Q: What does r²SCAN give for CsCl-type rhodium aluminide?
A: The conventional cell volume is 26.40 Å³ and the number of formula units Z is 1.

Q: What does rev-vdW-DF2 give for CdTeMoO$_{6}$ (P-42$_{1}$m)?
A: The unit cell volume is 254.5 Å³ and the number of atoms in the cell is 18.

Q: What does LDA give for Al$_{3}$N$_{2}$As (P6$_{3}$mc)?
A: The conventional cell volume (Z = 2) is 162.4 Å³ and the volume per atom is 13.53 Å³.

Q: What does r²SCAN give for Cs2AgTaTe4 (Fddd)?
A: The unit cell volume (Z = 8) is 2714 Å³ and the volume per atom is 42.40 Å³.